r2SCAN run on Cr₂O₃F (No. 31) finished: conventional cell volume (Z = 2) = 119.2 Å³
r2SCAN run on BaPb3 (R-3m) finished: conventional cell volume (hexagonal axes) = 1235 Å³, number of atoms in the cell = 36
r2SCAN run on NaVO₂(OH)₂ (No. 5) finished: conventional cell volume = 185.9 Å³, number of formula units Z = 2
LC-ωPBE run on Be3Hg2ZnSe6 (P3m1) finished: conventional cell volume (12 atoms) = 252.4 Å³
r2SCAN run on Ni₃S₂ (No. 198) finished: conventional cell volume = 273.6 Å³, number of atoms in the cell = 20
r2SCAN run on ScMgAl₂ (No. 123) finished: conventional cell volume (4 atoms) = 74.44 Å³, volume per atom = 18.61 Å³
MACE-MPA-0+D3(BJ) (machine-learned potential) run on CdAlAsS (R3m) finished: conventional cell volume (hexagonal axes, 12 atoms) = 285.9 Å³
r2SCAN run on TiRuAl (No. 63) finished: conventional cell volume (Z = 4) = 182.0 Å³
PBEsol run on α-NaVO₃ finished: conventional cell volume = 559.9 Å³, number of formula units Z = 8
r2SCAN run on Cs₄BaI₆ (No. 167) finished: conventional cell volume (hexagonal axes) = 3645 Å³, number of atoms in the cell = 66
HSE06 run on SrWN₃ (No. 1) finished: conventional cell volume = 143.1 Å³, number of atoms in the cell = 10, volume per atom = 14.31 Å³
BEEF-vdW run on ZrCoCu2 (Fmmm) finished: conventional cell volume = 225.0 Å³, number of formula units Z = 4
r²SCAN+rVV10 run on PbAc₃Te₂ (No. 71) finished: conventional cell volume (Z = 2) = 463.1 Å³
PBEsol run on Li₂MgSiO₄ (No. 121) finished: conventional cell volume = 161.8 Å³, number of atoms in the cell = 16, volume per atom = 10.11 Å³
r2SCAN run on NbFe2 (Fd-3m) finished: conventional cell volume (Z = 8) = 326.7 Å³, volume per atom = 13.61 Å³
r2SCAN run on Ti2MoSn (Cmcm) finished: conventional cell volume = 274.1 Å³, number of atoms in the cell = 16, volume per atom = 17.13 Å³